DFT results

Task: estimate the r²SCAN result for a Mg-for-Zn substitution (Mg$_{Zn}$) in tetragonal spinel ZnV$_2$O$_4$ (1 of 4 replaced) (remark: not the ground state).
Answer: lattice constant a 5.929 Å, lattice constant c 8.378 Å, mean distance from the doped site to its 4 nearest neighbours 1.954 Å and change in volume per atom 0.243 %